First-principles data

When the La-Pt compound La$_3$Pt (P6$_3$/mmc) is calculated with PET-OMat-S (machine-learned potential), the cell volume is 234.2 Å³ and the number of formula units Z is 2.
When InGa$_2$Al$_3$As$_4$Sb$_2$ (Cm) is calculated with r2SCAN, the unit cell volume (Z = 2) is 618.5 Å³.
When arsenic (C2/m) is calculated with r2SCAN+rVV10, the conventional cell volume (4 atoms) is 87.67 Å³ and the volume per atom is 21.92 Å³.
We ran r2SCAN+U on Ni$_2$(OH)$_3$Cl (R-3m) and found that its cell volume (hexagonal axes) is 565.9 Å³, its number of formula units Z is 6 and its volume per atom is 10.48 Å³.
We ran PBEsol on HfTiIr4Zn2 (I-4m2) and found that its unit cell volume is 466.9 Å³, its number of atoms in the cell is 32 and its volume per atom is 14.59 Å³.
We ran rev-vdW-DF2 on WMo$_3$O$_{12}$ (tungsten molybdenum oxide) (Amm2) and found that its unit cell volume is 407.2 Å³, its number of atoms in the cell is 32 and its volume per atom is 12.73 Å³.
We ran AM05 on AlNbO4 (F-43m) and found that its unit cell volume (Z = 4) is 568.8 Å³.
When ZnScTlSSe$_3$ (P1) is calculated with PBEsol, the unit cell volume (7 atoms) is 182.9 Å³.